Simulation summary

We ran PET-OMat-S (machine-learned potential) on CoLaGeN (P4/nmm, #129) and found that its unit cell volume is 128.8 Å³ and its number of atoms in the cell is 8.
We ran r²SCAN on Ga3Pd5 (Pbam, #55) and found that its unit cell volume (16 atoms) is 233.0 Å³.